* In$_{11}$Ta$_{4}$F$_{24}$ in P$\bar{1}$: r2SCAN+rVV10 ρ 5.79 g/cc, formation energy with respect to competing phases 31 meV per atom, cohesive energy 4.70 eV/atom, density of states at the Fermi level 0.08 per eV per atom
* LaNiBi in F$\bar{4}$3m: r2SCAN+rVV10 ρ 9.09 g/cc, cohesive energy 4.66 eV/atom
* LiN$_{3}$ in R$\bar{3}$m: r2SCAN ρ 1.884 g/cc, nearest-neighbor distance averaged over all atoms 1.439 Å, length of lattice vector a 3.234 Å, length of lattice vector c 14.30 Å, mean bond length between the Li site and its 6 nearest neighbours 2.222 Å; vs expt.: LiN3 (monoclinic, C2/m): density 1.83 g/cm³
* Li4VO4F in Cc: r2SCAN ρ 2.59 g/cc, formation energy with respect to competing phases 8 meV per atom, cohesive energy 4.99 eV/atom
* CsSnAsSe$_{3}$ in R3m: r2SCAN+rVV10 ρ 4.68 g/cc, formation energy with respect to competing phases 115 meV per atom, cohesive energy 3.15 eV/atom
* K$_{2}$FeGaTe$_{4}$ in I$\bar{4}$2m: r2SCAN+rVV10 ρ 4.74 g/cc, formation energy with respect to competing phases 45 meV per atom, cohesive energy 3.15 eV/atom
* NbTiN$_{2}$ in R3m: PBEsol ρ 5.634 g/cc, nearest-neighbor distance averaged over all atoms 1.984 Å, length of lattice vector a 3.253 Å, length of lattice vector c 16.28 Å, mean bond length between the Nb site and its 4 nearest neighbours 2.049 Å
* Na$_{9}$Sm$_{6}$NbO$_{16}$ in P2/m: HSE06 ρ 5.33 g/cc